DFT results

In2Ta3S6 [R32] by r2SCAN meta-GGA → mean Bader basin volume (In) 31.3 Å³, mean Bader basin volume (Ta) 13.1 Å³, mean Bader basin volume (S) 23.4 Å³
Hg4Na6Rb [P-6m2, no. 187] by r2SCAN meta-GGA → mean Bader basin volume (Rb) 37.0 Å³, mean Bader basin volume (Na) 12.5 Å³, mean Bader basin volume (Hg) 57.6 Å³
IrSnSrO6 [P-31c, no. 163] by r2SCAN meta-GGA → mean Bader basin volume (Sr) 17.8 Å³, mean Bader basin volume (Sn) 10.3 Å³, mean Bader basin volume (Ir) 10.7 Å³, mean Bader basin volume (O) 15.3 Å³
HfCrN [P4/nmm, no. 129] by r2SCAN meta-GGA → mean Bader basin volume (Cr) 14.0 Å³, mean Bader basin volume (Hf) 11.4 Å³, mean Bader basin volume (N) 11.2 Å³
Ag2RhLa6C [P2_1/c, no. 14] by r2SCAN meta-GGA → mean Bader basin volume (La) 27.6 Å³, mean Bader basin volume (Rh) 30.6 Å³, mean Bader basin volume (Ag) 38.5 Å³, mean Bader basin volume (C) 19.0 Å³
InMnYSe3 [P2_1/m, no. 11] by r²SCAN+rVV10 → mean Bader basin volume (Y) 15.2 Å³, mean Bader basin volume (Mn) 13.7 Å³, mean Bader basin volume (In) 31.6 Å³, mean Bader basin volume (Se) 34.9 Å³
ZnRh12Fe3 [P4/mmm, no. 123] by r2SCAN meta-GGA → mean Bader basin volume (Fe) 9.8 Å³, mean Bader basin volume (Rh) 14.7 Å³, mean Bader basin volume (Zn) 10.3 Å³
Ga2AuHf [P4/mmm, no. 123] by r2SCAN meta-GGA → mean Bader basin volume (Hf) 14.1 Å³, mean Bader basin volume (Au) 22.2 Å³, mean Bader basin volume (Ga) 16.1 Å³
CdBeSe2 [P-4m2] by r2SCAN meta-GGA → mean Bader basin volume (Cd) 21.1 Å³, mean Bader basin volume (Be) 2.6 Å³, mean Bader basin volume (Se) 33.1 Å³
Ba2Sn2As2P [C2/m] by r²SCAN+rVV10 → mean Bader basin volume (Ba) 27.7 Å³, mean Bader basin volume (Sn) 25.3 Å³, mean Bader basin volume (As) 34.6 Å³, mean Bader basin volume (P) 30.8 Å³
AlGa4Mg2 [I4/mmm, no. 139] by r2SCAN meta-GGA → mean Bader basin volume (Mg) 6.4 Å³, mean Bader basin volume (Ga) 24.5 Å³, mean Bader basin volume (Al) 20.0 Å³
Au2Sr4BaO8 [I4/mmm, no. 139] by r2SCAN meta-GGA → mean Bader basin volume (Ba) 21.5 Å³, mean Bader basin volume (Sr) 16.4 Å³, mean Bader basin volume (Au) 17.1 Å³, mean Bader basin volume (O) 14.1 Å³
CuCsSbSe3 [P2_1/m, no. 11] by r²SCAN+rVV10 → mean Bader basin volume (Cs) 37.2 Å³, mean Bader basin volume (Cu) 13.6 Å³, mean Bader basin volume (Sb) 20.4 Å³, mean Bader basin volume (Se) 33.3 Å³
Y5Si2B8 [P4/mbm] by r2SCAN meta-GGA → mean Bader basin volume (Y) 14.7 Å³, mean Bader basin volume (Si) 28.1 Å³, mean Bader basin volume (B) 10.4 Å³
IrNiCa2N2 [Pmmm, no. 47] by r2SCAN meta-GGA → mean Bader basin volume (Ca) 12.6 Å³, mean Bader basin volume (Ni) 17.8 Å³, mean Bader basin volume (Ir) 24.7 Å³, mean Bader basin volume (N) 13.0 Å³
C18H9BBrF2N3 [P-1, no. 2] by r²SCAN+rVV10 → mean Bader basin volume (C) 9.8 Å³, mean Bader basin volume (H) 6.5 Å³, mean Bader basin volume (B) 1.2 Å³, mean Bader basin volume (N) 15.6 Å³, mean Bader basin volume (Br) 36.2 Å³, mean Bader basin volume (F) 16.2 Å³
Ga4Ir2RhBa [R-3m, no. 166] by r2SCAN meta-GGA → mean Bader basin volume (Ba) 28.4 Å³, mean Bader basin volume (Rh) 15.4 Å³, mean Bader basin volume (Ir) 23.6 Å³, mean Bader basin volume (Ga) 14.6 Å³
Sn3SbF9 [Pbcm] by r2SCAN meta-GGA → mean Bader basin volume (Sn) 23.5 Å³, mean Bader basin volume (Sb) 18.6 Å³, mean Bader basin volume (F) 15.3 Å³
RhRuScGe [F-43m, no. 216] by r2SCAN meta-GGA → mean Bader basin volume (Sc) 9.1 Å³, mean Bader basin volume (Ru) 17.6 Å³, mean Bader basin volume (Rh) 17.5 Å³, mean Bader basin volume (Ge) 14.2 Å³
Sn2In3IrSc3 [P-62m, no. 189] by r2SCAN meta-GGA → mean Bader basin volume (Sc) 13.1 Å³, mean Bader basin volume (Ir) 26.3 Å³, mean Bader basin volume (In) 21.8 Å³, mean Bader basin volume (Sn) 33.9 Å³
Bi3Pd3Sr2 [Immm, no. 71] by r²SCAN+rVV10 → mean Bader basin volume (Sr) 20.7 Å³, mean Bader basin volume (Pd) 25.2 Å³, mean Bader basin volume (Bi) 32.0 Å³
LiPaN2 [I41/amd] by r2SCAN meta-GGA → mean Bader basin volume (Li) 3.6 Å³, mean Bader basin volume (Pa) 17.0 Å³, mean Bader basin volume (N) 17.6 Å³
La2SiO5 [C2/c, no. 15] by r2SCAN meta-GGA → mean Bader basin volume (La) 19.0 Å³, mean Bader basin volume (Si) 2.9 Å³, mean Bader basin volume (O) 16.5 Å³
FeTaB [P-62m, no. 189] by r2SCAN meta-GGA → mean Bader basin volume (Ta) 12.1 Å³, mean Bader basin volume (Fe) 10.7 Å³, mean Bader basin volume (B) 10.1 Å³
SrBaOTe [Cmcm, no. 63] by r²SCAN+rVV10 → mean Bader basin volume (Ba) 29.7 Å³, mean Bader basin volume (Sr) 19.1 Å³, mean Bader basin volume (O) 19.6 Å³, mean Bader basin volume (Te) 53.1 Å³
AgCeSrSe2S [Cmcm, no. 63] by r²SCAN+rVV10 → mean Bader basin volume (Ag) 20.1 Å³, mean Bader basin volume (Sr) 19.7 Å³, mean Bader basin volume (Ce) 20.2 Å³, mean Bader basin volume (Se) 33.4 Å³, mean Bader basin volume (S) 26.8 Å³
SbSe6IF6 [P2/c, no. 13] by r²SCAN+rVV10 → mean Bader basin volume (Sb) 8.2 Å³, mean Bader basin volume (Se) 27.7 Å³, mean Bader basin volume (I) 38.7 Å³, mean Bader basin volume (F) 16.3 Å³
BaAuP [P63/mmc] by r²SCAN+rVV10 → mean Bader basin volume (Ba) 25.4 Å³, mean Bader basin volume (Au) 25.9 Å³, mean Bader basin volume (P) 24.8 Å³
Cu3PdBa4 [Pmm2, no. 25] by r2SCAN meta-GGA → mean Bader basin volume (Ba) 33.7 Å³, mean Bader basin volume (Pd) 33.8 Å³, mean Bader basin volume (Cu) 30.2 Å³
Fe2NiBr8 [C2/m, no. 12] by r²SCAN+U+rVV10 → mean Bader basin volume (Ni) 11.3 Å³, mean Bader basin volume (Fe) 12.3 Å³, mean Bader basin volume (Br) 35.6 Å³
Al2W3V3 [Pmm2, no. 25] by r2SCAN meta-GGA → mean Bader basin volume (V) 11.8 Å³, mean Bader basin volume (W) 21.3 Å³, mean Bader basin volume (Al) 8.6 Å³
CuBa2N2 [I4/mmm, no. 139] by r2SCAN meta-GGA → mean Bader basin volume (Ba) 26.1 Å³, mean Bader basin volume (Cu) 20.0 Å³, mean Bader basin volume (N) 17.7 Å³